First-principles data

Crystal & Case & Theory & Remark & Result \\
\hline
ZrSiO$_{4}$ glass & P atom occupying a Si site (PSi) & HSE06 & this method missed its lab check; a learned potential made the glass & standard deviation of the vertical -1 → 0 trap level above the valence band edge, taken over sites 0.35 eV \\
amorphous La2O3 & interstitial C & HSE06 & this method missed its lab check; a learned potential made the glass; often inside a band & standard deviation of the vertical +2 → +3 trap level above the valence band edge, taken over sites 0.23 eV \\
InGaZnO$_{4}$ glass & Ba atom occupying an In site (BaIn) & HSE06 & this method missed its lab check; a learned potential made the glass & standard deviation of the vertical 0 → -1 trap level above the valence band edge, taken over sites 0.55 eV \\
amorphous HfAl2O5 & Y on Hf's site & HSE06 & this method missed its lab check; a learned potential made the glass & standard deviation of the vertical 0 → -1 trap level above the valence band edge, taken over sites 0.31 eV \\
amorphous Al2O3 & Zn on Al's site & HSE06 & this method missed its lab check; a learned potential made the glass; only 2 of 6 sites gave a value & standard deviation of the vertical -1 → 0 trap level above the valence band edge, taken over sites 0.05 eV \\
HfSiO$_{4}$ glass & W atom occupying a Hf site (WHf) & HSE06 & this method missed its lab check; a learned potential made the glass; often inside a band & standard deviation of the vertical 0 → -1 trap level above the valence band edge, taken over sites 0.10 eV \\
amorphous HfO2 & S on Hf's site & HSE06 & this method missed its lab check; a learned potential made the glass; only 3 of 6 sites gave a value & standard deviation of the vertical 0 → +1 trap level above the valence band edge, taken over sites 0.29 eV \\
ZrO$_{2}$ glass & W atom occupying a Zr site (WZr) & HSE06 & this method missed its lab check; a learned potential made the glass & standard deviation of the vertical +2 → +1 trap level above the valence band edge, taken over sites 0.12 eV; standard deviation of the vertical +1 → +2 trap level above the valence band edge, taken over sites 0.14 eV; standard deviation of the vertical +1 → 0 trap level above the valence band edge, taken over sites 0.19 eV; standard deviation of the vertical 0 → +1 trap level above the valence band edge, taken over sites 0.18 eV; standard deviation of the vertical -1 → 0 trap level above the valence band edge, taken over sites 0.17 eV \\